DFT results

formula & space group & theory & remark & result \\
\hline
AuIn & P4/nmm, #129 & HSEsol & - & volume of the unit cell (Z = 2) 81.11 Å³ \\
Zr₇B₃ & P2₁/m, #11 & DFT-r2SCAN & - & unit cell volume (20 atoms) 351.0 Å³ \\
Mg₂TiGeO₆ & R3, #146 & DFT-r2SCAN & - & unit-cell volume (hexagonal axes) 297.1 Å³; number of formula units Z 3 \\
MnOsAl & P4/nmm, #129 & DFT-HSE06 & - & cell volume (Z = 2) 74.64 Å³; volume per atom 12.44 Å³ \\
Rh3InBi2 & P-6 & rev-vdW-DF2 & - & volume of the unit cell 125.2 Å³; number of atoms in the cell 6; volume per atom 20.86 Å³ \\
Sn₃SiGe₄ & Amm2, #38 & GFN1-xTB (tight binding) & - & unit cell volume 416.0 Å³; number of formula units Z 2 \\
Pd₁₃Ga₅ & C2/m, #12 & DFT-PBE & - & unit cell volume 544.3 Å³; number of formula units Z 2; volume per atom 15.12 Å³ \\
VCr₂Mn & F4̄3m, #216 & DFT-r2SCAN & doubtful & volume of the conventional unit cell (Z = 4) 210.0 Å³; volume per atom 13.13 Å³ \\
scheelite-type thorium orthogermanate & - & DFT-r2SCAN & - & volume of the conventional unit cell 306.5 Å³; number of atoms in the cell 24 \\
Y₃HfZr₂N₆ & C2/m, #12 & DFT-r2SCAN & - & unit cell volume (24 atoms) 313.4 Å³ \\
TiAu₄ & I4/m, #87 & PET-OMat-S (machine-learned potential) & - & unit cell volume (10 atoms) 172.7 Å³ \\
barium fluorotitanate & R3̄, #148 & SCAN & doubtful: it relaxed to a cell whose proportions differ from the given one's by over 8% & unit cell volume (hexagonal axes) 379.7 Å³; number of atoms in the cell 24 \\
Ta₂Nb₂C₃ & C2/m, #12 & DFT-r2SCAN & - & cell volume V (Z = 2) 174.4 Å³; volume per atom 12.46 Å³ \\
Cs₃CuPb₂Ge₂ & Pmmn, #59 & r2SCAN+rVV10 & - & cell volume 605.1 Å³; number of atoms in the cell 16 \\
Sr₃PtAlIn₂Sn₂ & Amm2, #38 & MACE-MPA-0 (machine-learned potential) & - & unit cell volume 494.9 Å³; number of atoms in the cell 18 \\
HfTa2S5Se & P3m1 & HSE06+D3(BJ) & - & unit cell volume 174.1 Å³; number of formula units Z 1 \\